Simulation summary

HSE06 + spin-orbit coupling gives conduction-band electrons in trigonal AgSbP2O8 (P-3, trigonal) a S (300 K, doping 1e+18 cm⁻³) of -418 μV K⁻¹, a S (300 K, doping 1e+19 cm⁻³) of -226 μV K⁻¹ and a S (300 K, doping 1e+20 cm⁻³) of -76 μV K⁻¹.

HSE06 predicts that monoclinic Ag2P2O5F2 (C2/c, monoclinic) has an ε_∞ of 2.70, a refr. index of 1.64, a refractive index anisotropy (Δn) of 0.075, a reflectivity below the band gap of 0.059 and a high-frequency polarizability α_∞ of 12.4 Å³ per formula unit.

r2SCAN gives orthorhombic Ru2LaSbN (Cmcm, orthorhombic) a shear modulus of elasticity of 57.0 GPa, an E of 152 GPa, a negative ratio of transverse to axial strain of 0.33, a D_calc of 8.78 g/cc, a B of 148 GPa and a universal anisotropy of 0.21.

HSE06 gives orthorhombic BeCN2 (Pbcm, orthorhombic) a calculated smallest direct gap of 2.63 eV.

r2SCAN predicts that rhombohedral MnLi3NaN3 (R-3, rhombohedral) has an electric field gradient (EFG) V_zz at nitrogen nuclei of 2.91 ×10²¹ V/m², an electric field gradient asymmetry η at the nitrogen nucleus of 0.30, a magnitude of C_Q(N) of 1.44 MHz and a position of the highest-frequency peak in the nitrogen NQR spectrum of 1.19 MHz.

PET-OMat-S (machine-learned potential) gives a W-for-Ti substitution (site 2 of 2) in monoclinic TaTiC2 (P2/m, monoclinic) (1 out of 6) a ΔE_sub of 2.08 eV.

r2SCAN gives rhombohedral Be2BO3F (R-3c, rhombohedral) (temperature: 300 K) a cubic anharmonic force as a percentage of the harmonic force at classical thermal displacements of 13.

r2SCAN gives rhombohedral LaCaNS (R3m, rhombohedral) a shear modulus of elasticity of 40.1 GPa, an E of 104 GPa, a negative ratio of transverse to axial strain of 0.29, a D_calc of 4.50 g/cc, a B of 84.2 GPa and a universal anisotropy of 0.40.

r2SCAN predicts that orthorhombic AlMn2Y (Pmc21, orthorhombic) has an electric field gradient (EFG) V_zz at yttrium nuclei of -3.73 ×10²¹ V/m², an electric field gradient asymmetry η at the yttrium nucleus of 0.43, an electric field gradient (EFG) V_zz at aluminum nuclei of 1.74 ×10²¹ V/m², an electric field gradient asymmetry η at the aluminum nucleus of 0.58, a magnitude of C_Q(Al) of 6.16 MHz and a position of the highest-frequency peak in the aluminum NQR spectrum of 1.75 MHz.

HSE06 predicts that AlB2-type NbB2 (P6/mmm, hexagonal) has a density of states within about 0.4 eV of the Fermi energy of 0.286 states/eV per atom.

r²SCAN+U predicts that monoclinic CoBaP2O7 (P21/c, monoclinic) has an energy separation to the next valence band of the same spin of 0.00 eV.

r2SCAN gives orthorhombic NbScB3 (Cmcm, orthorhombic) a compression modulus of 230 GPa.

r2SCAN predicts that YPtAl (Pnma) has a density of states within about 0.4 eV of the Fermi energy of 0.508 states/eV per atom.

r2SCAN predicts that monoclinic AgScBaSe3 (P21/m, monoclinic) (biaxially strained by +1.6% in the (001) plane, cell otherwise fixed) has a mean nearest-neighbour distance of 2.780 Å, a shortest Ba nearest-neighbour distance of 3.307 Å and a d_max from Ba to its first coordination shell of 3.451 Å.

HSE06 predicts that orthorhombic Sn2Mn3 (Pnma, orthorhombic) (sheared by +3.6% between the [100] and [010] axes) has a calculated VBM–CBM gap of 0.00 eV.

r2SCAN predicts that tetragonal IrNb5Ta2 (I4/mmm, tetragonal) has an orbital-resolved DOS at E_F for Ta 5d (eV⁻¹ per Ta atom) of 0.56, an orbital-resolved DOS at E_F for Nb 4d (eV⁻¹ per Nb atom) of 0.57 and an orbital-resolved DOS at E_F for Ir 5d (eV⁻¹ per Ir atom) of 0.22.